First-principles data

Q: What does r2SCAN+U give for Cl6CoMnNa in C2/c?
A: The hole effective mass along the a axis is 5.5 m_e and the hole eff. mass (b direction) is 16 m_e.

Q: What does DFT-r2SCAN give for the (0001) AgAl2GaSc4 surface in R-3m (terminated by a half-occupied layer of Ag over Sc)?
A: The half the trace of the surface stress tensor (tensile positive) is 1.2 N/m.

Task: estimate the r2SCAN+U result for Mg7O12V5 in Cm.
Answer: D_calc 4.43 g/cc and decomposition energy (negative if stable) 7 meV atom⁻¹

Task: estimate the DFT-r2SCAN result for ZrTi2NiIr2Al3 in Amm2.
Answer: Re(ε) at 633 nm 2.4 and Im(ε) at 633 nm 26

Task: estimate the DFT-r2SCAN result for NiRuSi2Y in I-4m2.
Answer: density of states at the Fermi energy 0.47 per eV per atom

Task: estimate the r2SCAN+rVV10 result for Cs4SeCl2 in Cmmm.
Answer: shear modulus 4 GPa and Young's modulus of elasticity 9 GPa

Task: estimate the DFT-r2SCAN result for Hf2IrRh5 in Pbam.
Answer: average Bader volume of Hf 11.5 Å3, average Bader volume of Rh 15.9 Å3 and average Bader volume of Ir 17.9 Å3

Task: estimate the DFT-r2SCAN result for Ag2GeO6Te in R3.
Answer: Froehlich coupling parameter of the electron polaron 1.30, electron polaron binding energy Ep 63 meV, electron effective mass including polaronic renormalisation 0.35 m_e, Fröhlich polaron coupling constant for holes 3.67 and h⁺ polaron binding energy 186 meV